Simulation summary

When AgIn5S8 in F-43m (at 300 K) is calculated with r2SCAN meta-GGA, the median MFP of heat-carrying phonons is 56 nm, the κ-weighted median phonon speed is 2.1 km/s and the median lifetime of the phonons responsible for heat conduction is 26 ps.
When VW3Se8 (vanadium tungsten selenide) in P-6m2, hexagonal (temp. 600 K) is calculated with r2SCAN+rVV10, the median MFP of heat-carrying phonons is 60 nm, the κ-weighted median phonon speed is 2.6 km/s and the median lifetime of the phonons responsible for heat conduction is 20 ps.
When Zn2Mn(PO4)2 in P21/c (at 300 K) is calculated with r2SCAN+U, the median MFP of heat-carrying phonons is 10 nm, the κ-weighted median phonon speed is 2.4 km/s and the median lifetime of the phonons responsible for heat conduction is 4.1 ps.
We ran r2SCAN meta-GGA on LaGaOS2 in Pbcm, orthorhombic (temp. 300 K) and found that its median MFP of heat-carrying phonons is 16 nm, its κ-weighted median phonon speed is 2.5 km/s and its median lifetime of the phonons responsible for heat conduction is 6.6 ps.
We ran r2SCAN+rVV10 on Ca2Al2Se5 (calcium aluminum selenide) in P-3m1, trigonal (temp. 600 K) and found that its median MFP of heat-carrying phonons is 17 nm, its κ-weighted median phonon speed is 2.1 km/s and its median lifetime of the phonons responsible for heat conduction is 7.7 ps.
When Ce4N2Se3 in C2/c (at 300 K) is calculated with r2SCAN meta-GGA, the median MFP of heat-carrying phonons is 27 nm, the κ-weighted median phonon speed is 2.1 km/s and the median lifetime of the phonons responsible for heat conduction is 11 ps.
We ran r2SCAN+U on WMo2O6 in P42/mnm (at 300 K) and found that its median MFP of heat-carrying phonons is 120 nm, its κ-weighted median phonon speed is 3.0 km/s and its median lifetime of the phonons responsible for heat conduction is 34 ps.
We ran r2SCAN+rVV10 on CuSn2As3 in Cc (at 600 K) and found that its median MFP of heat-carrying phonons is 80 nm, its κ-weighted median phonon speed is 2.1 km/s and its median lifetime of the phonons responsible for heat conduction is 36 ps.
We ran r2SCAN meta-GGA on SrGd2O4 (strontium gadolinium oxide) in Fd-3m, cubic (temp. 600 K) and found that its median MFP of heat-carrying phonons is 64 nm, its κ-weighted median phonon speed is 2.6 km/s and its median lifetime of the phonons responsible for heat conduction is 21 ps.
We ran r2SCAN+rVV10 on chalcopyrite CdSnSb2 (temp. 600 K) and found that its median MFP of heat-carrying phonons is 75 nm, its κ-weighted median phonon speed is 1.8 km/s and its median lifetime of the phonons responsible for heat conduction is 41 ps.
When RbSm2CuS4 (rubidium samarium copper sulfide) in Cmcm, orthorhombic (temp. 300 K) is calculated with r2SCAN meta-GGA, the median MFP of heat-carrying phonons is 35 nm, the κ-weighted median phonon speed is 2.1 km/s and the median lifetime of the phonons responsible for heat conduction is 14 ps.
We ran r2SCAN meta-GGA on LiCa3RuO6 in R-3c (at 300 K) and found that its median MFP of heat-carrying phonons is 18 nm, its κ-weighted median phonon speed is 3.7 km/s and its median lifetime of the phonons responsible for heat conduction is 4.3 ps.